Al3Ca3PdSi2 (P-62m, hexagonal) was studied in r2SCAN meta-GGA, where its states at the Fermi level per eV per atom of its element (Ca 3d) equals 0.31, its states at the Fermi level per eV per atom of its element (Pd 4d) equals 0.086, its states at the Fermi level per eV per atom of its element (Al 3p) equals 0.36 and its states at the Fermi level per eV per atom of its element (Si 3p) equals 0.35.